{"compound": "GaInN2", "space_group": "R-3m", "method": "PBEsol", "cell volume V (hexagonal axes) [Å³]": 263.7, "number of formula units Z": 6}
{"compound": "ZrPt2S2Se4", "space_group": "C2/m", "method": "LDA", "cell volume V [Å³]": 363.3, "number of formula units Z": 2}